First-principles data

| crystal | symmetry | functional | remark | magnetic moment [μB per formula unit] |
|---|---|---|---|---|
| SnP2S6 | R3 | r2SCAN+rVV10 | - | 0.00 |
| MgSrBaGe2 | Amm2 | r2SCAN | - | 0.00 |
| V2CoS6 | C2/m | r2SCAN+D3(BJ) | other calculations of this phase find no net moment | 1.03 |
| CdBiTlTe3 | R3m | r2SCAN+rVV10 | - | 0.00 |
| B2 MgLa | Pm-3m | r2SCAN | - | 0.00 |
| CoCuO4 | Cmmm | HSE06 | another spin order may be lower | 4.00 |
| Gd3CHSe2 | R3m | PBE | - | 7.0 |
| HfAlLi3O5 | Cm | r2SCAN | - | 0.00 |
| Ni3Sn-type LaAl3 | P63/mmc | r2SCAN | - | 0.00 |
| CrBiS2 | C2/m | HSE12s | - | 0.00 |
| delta′-Ti2N | I41/amd | r2SCAN | - | 0.00 |
| CeCs2At6 | I4/m | r2SCAN+rVV10 | - | 0.00 |
| InRh2Fe | Fm-3m | HSE06 | - | 5.0 |
| InPt11Ba4 | R3m | r2SCAN | - | 0.00 |
| TaAlBa2O6 | Fm-3m | r2SCAN | - | 0.00 |
| AlMn4Nb2Ti | P4/mmm | r2SCAN | - | 7.65 |
| LuTlF4 | I4/mcm | r2SCAN | - | 0.00 |
| CrAl6 | Cmcm | r2SCAN | - | 0.00 |
| MnFeVGeN | Fmmm | r2SCAN | another spin order may be lower | 4.77 |
| NdH2Cl | R-3m | r2SCAN+rVV10 | 4f moments left out | 0.00 |
| NbNi2As3 | P-3m1 | r2SCAN+rVV10 | - | 0.00 |
| USn4Se7 | Cm | r2SCAN+rVV10 | - | 1.98 |
| CdK4P2 | R-3m | r2SCAN | - | 0.00 |
| Cd5TiSc4 | P4/mmm | TM | another spin order may be lower | 1.16 |